Calculated properties

According to r2SCAN+U, BiCoF6 [P-1] has a shear modulus of 17.6 GPa, a Young's modulus of 40.5 GPa, a Poisson ratio of 0.15, a density of 5.41 g/cm³, a hydrostatic bulk modulus of 15.8 GPa and a universal anisotropy index of 7.4.
According to r2SCAN, neutral V_Ag in monoclinic AgCl7Rb2 [C2/m, #12] (40-atom cell) has a mean outward shift of the defect site's first shell of neighbours of -0.013 Å and a largest shift of a host atom of 1.467 Å.
According to r2SCAN+U, triclinic MnO6TaZn2 [P1, #1] has a volume of 10.7 Å³ per atom.
At the r2SCAN+rVV10 level, tetragonal AlFeLa2O6 [I4/m, #87] (+1.5% biaxial strain in the (001) plane) (remark: not the ground state) shows a volume of 11.6 Å³ per atom.